Computed values

crystal, symmetry, case, theory, remark, result
VPt3S8, C2/m, -, PBEsol+DMFT, -, γ 47.04 mJ/(mol K²)
orthorhombic barium dititanate (BaTi2O5), Pnma, -, r²SCAN, -, lattice vibrational entropy at 50 K 12.0 J/(mol K); lattice vibrational entropy at 100 K 41.6 J/(mol K); lattice vibrational entropy at 200 K 106.4 J/(mol K); lattice vibrational entropy at 298 K 160.8 J/(mol K); lattice vibrational entropy at 600 K 280.8 J/(mol K); lattice vibrational entropy at 1000 K 377.6 J/(mol K)
Ca4RuIn, C2/c, -, r²SCAN, -, E_above_hull 78 meV/atom; cohesive energy (E_coh) 3.02 eV atom⁻¹; density of states at the Fermi level 0.42 per eV per atom; bare Sommerfeld coefficient 5.94 mJ/(mol K²); mass density 3.60 g/cc
cubic Fr2NaCdF6, Fm-3m, -, r²SCAN, -, E_above_hull 9 meV/atom; density of states at the Fermi level 0.67 per eV per atom; bare Sommerfeld coefficient 15.7 mJ/(mol K²); mass density 6.25 g/cc; ΔEf with SOC -2.523 eV atom⁻¹
La4SnSe3, I4/mmm, -, r2SCAN+rVV10, -, E_above_hull 0.0 meV/atom; cohesive energy (E_coh) 5.52 eV atom⁻¹; density of states at the Fermi level 0.41 per eV per atom; bare Sommerfeld coefficient 7.84 mJ/(mol K²); mass density 6.30 g/cc; ΔEf with SOC -1.959 eV atom⁻¹
orthorhombic Ca2Ir2B, Immm, -, r²SCAN, -, E_above_hull 90 meV/atom; cohesive energy (E_coh) 5.42 eV atom⁻¹; density of states at the Fermi level 0.26 per eV per atom; bare Sommerfeld coefficient 3.05 mJ/(mol K²); mass density 8.83 g/cc; ΔEf with SOC -0.481 eV atom⁻¹
amorphous Al91Mg9 oxide, -, -, r2SCAN+rVV10, a learned potential made the glass, S_vib(300 K) 1.58 k_B per atom; phonon zero-point energy 90.1 meV/atom
Ag4InGa2, P1, -, r²SCAN, -, E_above_hull 61 meV/atom; cohesive energy (E_coh) 2.77 eV atom⁻¹; density of states at the Fermi level 0.27 per eV per atom; bare Sommerfeld coefficient 4.41 mJ/(mol K²); mass density 8.91 g/cc
orthorhombic WCo, Pmma, -, PBEsol+DMFT, -, γ 4.788 mJ/(mol K²)
BaYCoMnO5, Cm, -, r2SCAN+U, -, lattice vibrational entropy at 50 K 16.2 J/(mol K); lattice vibrational entropy at 100 K 57.6 J/(mol K); lattice vibrational entropy at 200 K 144.9 J/(mol K); lattice vibrational entropy at 298 K 215.1 J/(mol K); lattice vibrational entropy at 600 K 358.2 J/(mol K); lattice vibrational entropy at 1000 K 469.8 J/(mol K)
monoclinic Nb2CSTe, Cm, -, PBEsol+DMFT, -, γ 2.890 mJ/(mol K²)
V5Ge2B, I4/mcm, -, r²SCAN, -, E_above_hull 49 meV/atom; cohesive energy (E_coh) 5.16 eV atom⁻¹; density of states at the Fermi level 0.54 per eV per atom; bare Sommerfeld coefficient 10.24 mJ/(mol K²); mass density 6.88 g/cc
trigonal RbCrTeO6, P312, 5 GPa, PBEsol+DMFT, -, γ 46.845 mJ/(mol K²)
monoclinic Cs2Se3S2, C2/m, -, r2SCAN+rVV10, -, E_above_hull 79 meV/atom; cohesive energy (E_coh) 2.94 eV atom⁻¹; density of states at the Fermi level 0.06 per eV per atom; bare Sommerfeld coefficient 0.91 mJ/(mol K²); mass density 3.88 g/cc
VMo2, C2/m, -, PBEsol+DMFT at 600 K with a fixed double counting, -, magnetic-ion contribution to the states at the poorer edge of the DMFT gap (0 if there is no gap or a wide band sets it) 0.00 %; electronic heat capacity coefficient by DMFT 4.5 mJ/(mol K²)
orthorhombic Zr2CoNi, Amm2, -, PBEsol+DMFT, -, γ 8.980 mJ/(mol K²)
tetragonal Sc2RhAl, P4/mmm, -, r²SCAN, -, E_above_hull 30 meV/atom; cohesive energy (E_coh) 5.04 eV atom⁻¹; density of states at the Fermi level 0.55 per eV per atom; bare Sommerfeld coefficient 5.20 mJ/(mol K²); mass density 5.08 g/cc
Mn6ZnSnN2, P4/mmm, -, PBEsol+DMFT, -, γ 155.5 mJ/(mol K²)
monoclinic Ag3NiCl8, C2/m, -, r2SCAN+U+rVV10, -, E_above_hull 16 meV/atom; density of states at the Fermi level 0.33 per eV per atom; bare Sommerfeld coefficient 9.5 mJ/(mol K²); mass density 4.05 g/cc
hexagonal Nb4GaSiC2, P-6m2, -, r²SCAN, -, cohesive energy (E_coh) 6.66 eV atom⁻¹; density of states at the Fermi level 0.32 per eV per atom; bare Sommerfeld coefficient 6.00 mJ/(mol K²); mass density 7.22 g/cc
gamma-Na2BeF4, Pnma, -, r²SCAN, -, lattice vibrational entropy at 50 K 9.8 J/(mol K); lattice vibrational entropy at 100 K 39.9 J/(mol K); lattice vibrational entropy at 200 K 103.6 J/(mol K); lattice vibrational entropy at 298 K 154.7 J/(mol K); lattice vibrational entropy at 600 K 261.1 J/(mol K); lattice vibrational entropy at 1000 K 346.5 J/(mol K)
NaPdTeO6, P-31c, -, r²SCAN, -, E_above_hull 88 meV/atom; cohesive energy (E_coh) 3.63 eV atom⁻¹; density of states at the Fermi level 0.50 per eV per atom; bare Sommerfeld coefficient 10.71 mJ/(mol K²); mass density 5.03 g/cc; ΔEf with SOC -0.906 eV atom⁻¹
cubic BaZn3Sn4O12, Im-3, -, r²SCAN, -, lattice vibrational entropy at 50 K 28 J/(mol K); lattice vibrational entropy at 100 K 106 J/(mol K); lattice vibrational entropy at 200 K 276 J/(mol K); lattice vibrational entropy at 298 K 418 J/(mol K); lattice vibrational entropy at 600 K 724 J/(mol K); lattice vibrational entropy at 1000 K 968 J/(mol K)
cubic MgHfPtPd, F-43m, -, PBEsol+DMFT, -, γ 5.128 mJ/(mol K²)